DFT results

Task: estimate the r2SCAN+rVV10 with HSE06 band edges result for Immm V3B4(110) on I41/amd ScVO4(100) (remark: this method failed a lab check: a barrier's change between two metals on one substrate).
Answer: Schottky barrier to the conduction band 0.43 eV and Schottky barrier to the valence band 3.71 eV

Q: What does r2SCAN+rVV10 with HSE06 band edges give for WC-type ZrTe(10-10) on top of anti-Ruddlesden–Popper Ca4Bi2O(001) (remark: this method failed a lab check: a barrier's change between two metals on one substrate)?
A: The Schottky barrier to the conduction band is 1.49 eV and the Schottky barrier to the valence band is -0.56 eV.

Q: What does r2SCAN+rVV10 with HSE06 band edges give for cubic ZrN(100) on top of cubic CdTe(100) (remark: this method failed a lab check: a barrier's change between two metals on one substrate)?
A: The Schottky barrier to the conduction band is 0.06 eV and the Schottky barrier to the valence band is 1.23 eV.

Q: What does r2SCAN+rVV10 with HSE06 band edges give for L12 HfIr3(100) on top of tetragonal ZrO2(001) (remark: this method failed a lab check: a barrier's change between two metals on one substrate)?
A: The Schottky barrier to the conduction band is 0.96 eV and the Schottky barrier to the valence band is 4.73 eV.

Q: What does r2SCAN+rVV10 with HSE06 band edges give for B2 TiRe(100) on top of tetragonal CdSiAs2(101) (remark: this method failed a lab check: a barrier's change between two metals on one substrate)?
A: The Schottky barrier to the conduction band is 0.75 eV and the Schottky barrier to the valence band is 0.70 eV.

Q: What does r2SCAN+rVV10 with HSE06 band edges give for fcc Pt(100) on top of orthorhombic RuAs2(101) (remark: this method failed a lab check: a barrier's change between two metals on one substrate)?
A: The Schottky barrier to the conduction band is 0.48 eV and the Schottky barrier to the valence band is 0.51 eV.

Q: What does r2SCAN+rVV10 with HSE06 band edges give for L12 NbIr3(111) on top of rhombohedral AlF3(0001) (remark: this method failed a lab check: a barrier's change between two metals on one substrate)?
A: The Schottky barrier to the conduction band is 3.78 eV and the Schottky barrier to the valence band is 6.97 eV.

Task: estimate the r2SCAN+rVV10 with HSE06 band edges result for P63/mmc AuSn(0001) on F-43m SiGe(110) (remark: this method failed a lab check: a barrier's change between two metals on one substrate).
Answer: Schottky barrier to the conduction band 0.907 eV and Schottky barrier to the valence band 0.101 eV

Task: estimate the r2SCAN+rVV10 with HSE06 band edges result for hexagonal Hf(0001) on top of 4H SiC(0001)A, coincidence cell 2 (remark: this method failed a lab check: a barrier's change between two metals on one substrate).
Answer: Schottky barrier to the conduction band 1.09 eV and Schottky barrier to the valence band 2.06 eV

Q: What does r2SCAN+rVV10 with HSE06 band edges give for fluorite-type PtIn2(111) on top of tetragonal Ga2Te5(100) (remark: this method failed a lab check: a barrier's change between two metals on one substrate)?
A: The Schottky barrier to the conduction band is 1.14 eV and the Schottky barrier to the valence band is 0.36 eV.

Q: What does r2SCAN+rVV10 with HSE06 band edges give for Fm-3m ScSb(100) on P63/mmc BN(0001) (remark: this method failed a lab check: a barrier's change between two metals on one substrate)?
A: The Schottky barrier to the conduction band is 2.87 eV and the Schottky barrier to the valence band is 2.65 eV.

Q: What does r2SCAN with hybrid band edges give for a-BO0.6N0.6 in contact with single-layer WS2 (remark: a learned potential made the glass; this method failed its lab check)?
A: The CBO (BO0.6N0.6 relative to WS2) is 2.355 eV and the VBO (WS2 relative to BO0.6N0.6) is 2.454 eV.